First-principles data

compound & space group & case & functional & remark & result & measured \\
\hline
In$_5$BAs$_4$Sb$_2$ & P3m1, No. 156 & - & PBEsol & - & shear modulus (Hill average) 14.11 GPa; Young's modulus (Hill average) 38.88 GPa; elastic constant C11 64.83 GPa; elastic constant C12 52.48 GPa; elastic constant C13 33.63 GPa; elastic constant C33 109.9 GPa & - \\
CsCl-type RhMn & - & - & PBEsol+DMFT & not the ground state & largest lasting moment of a d shell in the paramagnet 3.837 μB; largest instantaneous moment of a d shell 3.960 μB & - \\
Ag (100) contact to 1L SnSe & - & - & r2SCAN+rVV10 & - & unrelaxed work of separation 0.891 J/m²; spacing 2.636 Å; work function of the contact 4.284 eV; change of vacuum level on adding the sheet -0.266 eV & - \\
ZrSc$_2$CoO$_6$ & Pna2$_1$, No. 33 & - & r2SCAN+U & - & volume 12.2 Å³ per atom & - \\
Al$_6$Re (001) surface & Cmcm, No. 63 & Al-terminated, with ReAl$_2$ beneath & r2SCAN & - & work function 4.48 eV & - \\
diniobium carbide & P4$_2$/mnm, No. 136 & - & PBEsol+DMFT & - & largest lasting moment of a d shell in the paramagnet 0.081 μB; largest instantaneous moment of a d shell 1.698 μB; mass enhancement of the quasiparticles 1.093 & - \\
C$_2$H$_3$KS$_3$ (101) surface & P2$_1$/c, No. 14 & H-terminated, with H (out of CH), CH (out of KCHS), S, S, KS (out of KCHS), C (out of CH) and H beneath, from the bulk band edges & HSE06 & - & surface electron affinity 2.47 eV & - \\
SC16 copper(I) chloride & - & - & r2SCAN shifted to the HSE06 gap & - & refractive index at long wavelengths 2.20; electronic permittivity 4.83; refractive index at 589 nm 2.33; onset of direct absorption at 1 per μm 2.23 eV; calculated onset above band gap 0.05 eV; onset of direct absorption at 10 per μm 4.11 eV & CuCl (F-43m): electronic permittivity 3.7; CuCl (cubic, F-43m): refractive index 1.9245 (at 10000 nm, 298 K) \\
CuLa$_2$LiO$_2$Se$_2$ & P$\bar{4}$m2, No. 115 & at the lattice parameters of LiLa$_2$CuO$_2$S$_2$ & PBEsol & - & lowest optical phonon at the zone centre (negative if imaginary) 88.11 cm⁻¹; mean electronic relative permittivity 7.275; long-wavelength refractive index (mean over directions) 2.697 & - \\
C$_{20}$H$_{14}$S$_2$ & P2$_1$/c, No. 14 & - & DD-RSH-CAM & - & calculated band gap 2.75 eV & - \\
VCs$_2$As$_2$ & Ibam, No. 72 & - & r2SCAN+rVV10 & - & quadrupole coupling size (V) 3.43 MHz; highest NQR line (V) 0.731 MHz; field gradient Vzz (As) 13.6 ×10²¹ V/m²; field gradient's asymmetry (As) 0.45; quadrupole coupling size (As) 102 MHz; highest NQR line (As) 52.9 MHz & - \\
HfZrO4 & Pc & La on Hf's site next to W on Hf's site, an ordered alloy & HSE06 & - & transition level above valence band (+2/+1) 0.48 eV; transition level below conduction band (+2/+1) 5.11 eV; transition level above valence band (+1/0) 3.24 eV; transition level below conduction band (+1/0) 2.34 eV; transition level above valence band (0/-1) 3.70 eV; transition level below conduction band (0/-1) 1.89 eV & - \\